{"formula": "rhombohedral In₅NP₂As₂", "sg": "#160", "xc": "PET-MAD-S 1.6+D3(BJ) (machine-learned potential)", "cell volume (hexagonal axes, Z = 3) [Å³]": 725.6}
{"formula": "tetragonal KCa₁₃Sb₇", "sg": "#129", "xc": "r2SCAN+rVV10", "unit cell volume [Å³]": 1342, "number of formula units Z": 2}
{"formula": "monoclinic NaGaS₂", "sg": "#15", "xc": "r2SCAN+rVV10", "unit cell volume (64 atoms) [Å³]": 1366}
{"formula": "Li2LaAlO4", "sg": "I-42m", "xc": "DFT (LDA)", "unit cell volume (Z = 2) [Å³]": 173.8, "volume per atom [Å³]": 10.86}